Computed values

## H as an interstitial at the interface of Pt(110) on β-Ga2O3(100), 1.89×10¹⁴ per cm²
r²SCAN results
remark: the contact is strongly strained; a lone dopant may differ; an idealized interface; this method failed its lab check on Si and Ge
segregation energy (from the interior of β-Ga2O3): -1.40 eV
segregation energy (from the interior of Pt): -0.96 eV
partition energy (inside Pt less inside β-Ga2O3): -0.44 eV

## Cs2RbAmF6 in R-3m
r²SCAN results
energy above hull: 35 meV/atom
cohesive energy: 4.30 eV/atom
density: 4.82 g/cm³
formation energy with spin-orbit coupling: -3.350 eV/atom

## SmSF(001) (P4/nmm) on a Ge(100) (Fd-3m) substrate, coincidence cell 3
r2SCAN+rVV10 results
work of separation: 1.00 J/m²
shortest distance across: 2.39 Å
interface dipole: -0.0186 eV

## BN0.923As0.077 in F-43m, randomly substituted solid solution
HSE results
calculated band gap with spin-orbit coupling: 3.86 eV

## Rb2ScSi4O10F in I4/m
r²SCAN results
rms displacement at 298 K (O, c): 0.112 Å
rms displacement at 298 K (O, perpendicular to c): 0.107 Å
rms displacement at 298 K (F, c): 0.072 Å
rms displacement at 298 K (F, perpendicular to c): 0.143 Å

## intermetallic Ti4PdAu in Cmmm
GGA-PBEsol results
lowest optical phonon at the zone centre (negative if imaginary): -35.29 cm⁻¹

## NaAgFe2S4 in P21
r²SCAN results
shear modulus: 11 GPa
Young's modulus: 29 GPa

## NaTlZn2F6 (sodium thallium zinc fluoride) in P4/mmm
r²SCAN results
electron mass (in the ab plane): 0.61 m_e
electron mass (along c): 0.59 m_e

## Hf2TiNi3PdAs4 in Pm
r²SCAN results
states at the Fermi level: 0.16 per eV per atom

## CuAlGeTe4 in I-4, at 300 K
r2SCAN+rVV10 results
median free path (heat carriers): 79 nm
median speed (heat carriers): 1.7 km/s
median lifetime (heat carriers): 41 ps

## Cs3AcNp2Te6 (cesium actinium neptunium telluride) in C2/m
r2SCAN+rVV10 results
calculated least direct gap: 1.20 eV

## Cd2Zn3S2Te3 in R3m
Stillinger-Weber (force field) results
volume: 27 Å³ per atom